{"formula": "orthorhombic TaNb3N4", "sg": "Pmmm", "xc": "MACE-MPA-0 (machine-learned potential)", "unit-cell volume [Å³]": 89.05, "number of formula units Z": 1}
{"formula": "orthorhombic LiAgIn2Se4", "sg": "Aem2", "xc": "SevenNet-0 (machine-learned potential)", "unit-cell volume (32 atoms) [Å³]": 903.3, "volume per atom [Å³]": 28.23}
{"formula": "tetragonal WNbMoAl", "sg": "P4mm", "xc": "AM05", "unit-cell volume (Z = 1) [Å³]": 63.38}
{"formula": "hexagonal BN", "sg": "P-6m2", "xc": "LDA", "unit-cell volume (4 atoms) [Å³]": 34.61}
{"formula": "triclinic Cu3Nb2O8", "sg": "P-1", "xc": "r2SCAN+U", "unit-cell volume [Å³]": 149.8, "number of atoms in the cell": 13, "volume per atom [Å³]": 11.52}
{"formula": "orthorhombic Ti4In", "sg": "Immm", "xc": "r²SCAN", "unit-cell volume [Å³]": 181.0, "number of atoms in the cell": 10, "volume per atom [Å³]": 18.10}
{"formula": "orthorhombic BaMgS2", "sg": "Pmmn", "xc": "LDA", "unit-cell volume (8 atoms) [Å³]": 192.7, "volume per atom [Å³]": 24.09}
{"formula": "PdNiCuGa", "sg": "I-4m2", "xc": "HSE12", "unit-cell volume [Å³]": 101.3, "number of formula units Z": 2}
{"formula": "monoclinic TiTeSe4", "sg": "C2/m", "xc": "HSE06+D3(BJ)", "unit-cell volume (Z = 2) [Å³]": 278.8, "volume per atom [Å³]": 23.24}
{"formula": "KPb2Cl5", "sg": "P21/c", "xc": "revTPSS", "remark": "it relaxed far from the starting structure", "unit-cell volume [Å³]": 893.4, "number of atoms in the cell": 32, "volume per atom [Å³]": 27.92}
{"formula": "monoclinic Ca2NbN3", "sg": "C2/c", "xc": "PBEsol", "unit-cell volume [Å³]": 737.2, "number of atoms in the cell": 48}
{"formula": "trigonal Co3Zn2Ge", "sg": "P-3m1", "xc": "r²SCAN", "unit-cell volume [Å³]": 68.40, "number of formula units Z": 1}